LaRhS3 in Pnma was studied in r²SCAN, where its elastic modulus c44 equals 49.5 GPa, its elastic modulus c55 equals 43.3 GPa and its elastic modulus c66 equals 66.1 GPa. vanadium(III) oxyfluoride in Ama2, orthorhombic was studied in r2SCAN+U, where its Bader partial charge averaged over V sites equals 2.00 e, its Bader partial charge averaged over O sites equals -1.22 e and its Bader partial charge averaged over F sites equals -0.78 e.